{"formula": "zirconium digermanide (ZrGe₂)", "sg": "Fddd, No. 70", "xc": "r2SCAN", "conventional cell volume [Å³]": 433.9, "number of formula units Z": 8}
{"formula": "wurtzite magnesium telluride", "xc": "PET-MAD-S 1.6 (machine-learned potential)", "cell volume V (4 atoms) [Å³]": 135.3}